r²SCAN+rVV10 with HSE06 band edges predicts that a HgCdTe2(100) [P-4m2] [zincblende (110)]/CdZnTe2(100) [P-4m2] [zincblende (110)] heterostructure, lattice match 3 (remark: not checked against measurements) has a valence band offset Ev(HgCdTe2) − Ev(CdZnTe2) of 0.16 eV and a conduction band offset Ec(HgCdTe2) − Ec(CdZnTe2) of -0.94 eV.
r²SCAN+rVV10 with HSE06 band edges predicts that Pnma SrZrO3(010) on Cmcm Sr3Sn2O7(100) has a valence band offset Ev(SrZrO3) − Ev(Sr3Sn2O7) of 0.0198 eV and a conduction band offset Ec(SrZrO3) − Ec(Sr3Sn2O7) of 1.19 eV.